First-principles data

Sc6Ge2TeS3 (C2/m) by r²SCAN -> elastic constant (C46) -10.2 GPa
RuRh₂Au (P4/mmm) by r²SCAN -> field gradient Vzz (Ru) -2.31 ×10²¹ V/m², field gradient's asymmetry (Ru) 0.00, quadrupole coupling size (Ru) 25.7 MHz, highest NQR line (Ru) 7.71 MHz, field gradient Vzz (Rh) 0.81 ×10²¹ V/m², field gradient's asymmetry (Rh) 0.00
Ba₂TeS (P6₃/mmc) by r2SCAN + spin-orbit coupling -> valence spin splitting 0.00 meV, valence spin splitting coefficient α 0.00 eV Å, conduction spin splitting 0.00 meV, conduction spin splitting coefficient α 0.00 eV Å
Co6Zn3Si2Ge (Cmmm), +1% biaxial strain in the (001) plane by HSE12 -> volume 11.0 Å³ per atom
BaMg2P2O8 (P-3) by MACE-MPA-0 (machine-learned potential) (remark: without LO-TO splitting) -> highest zone-center phonon frequency 1129 cm⁻¹
film of TiAl₃(101) on Cu₂HgSiS₄(010) by r2SCAN+rVV10 (remark: this method failed a lab check: work of separation) -> work of separation 1.65 J/m²
In₂HfS₃ (P2₁/m) by r2SCAN + spin-orbit coupling (remark: The undoped crystal's own electrons and holes change the coefficient by 10 μV/K or more up to 10¹⁹ per cm³ at 300 K, up to 10²⁰ at 600 K and up to 10²⁰ at 900 K, and the second set's often at heavier doping and lower temperature too. Those values, of which some even have their sign reversed, hang on the gap, and on giving electrons and holes the same relaxation time. r2SCAN usually makes a gap too narrow. HSE06 gives these bands a gap of 0.11 eV) -> undoped Seebeck coefficient (third, 300 K) -80 μV/K, undoped Seebeck coefficient (third, 600 K) -73 μV/K, undoped Seebeck coefficient (third, 900 K) -82 μV/K
Mn₂Sn₃O₈ (C2/m), (311̄) slab, O-terminated, with SnO₂ beneath by r2SCAN+U -> surface energy 0.98 J/m²
hR24-WB₃ (R3̄m) by r²SCAN -> density 9.82 g/cm³, energy above competing phases -23 meV/atom, cohesive energy 6.95 eV/atom, states at Fermi level 0.09 per eV per atom
C₁₅H₁₇N₃O₂ (P2₁) by r2SCAN+rVV10 -> mean electron effective mass 2.80 electron masses
FrBaSbS₄ (P2₁/m) by r2SCAN+rVV10 -> field gradient Vzz (Fr) 11.0 ×10²¹ V/m², field gradient's asymmetry (Fr) 0.97, field gradient Vzz (Ba) -6.28 ×10²¹ V/m², field gradient's asymmetry (Ba) 0.41, quadrupole coupling size (Ba) 35.8 MHz, highest NQR line (Ba) 18.4 MHz
Mg₂NF (I4₁/amd) by r2SCAN+D3(BJ) -> formation energy -2.13 eV per atom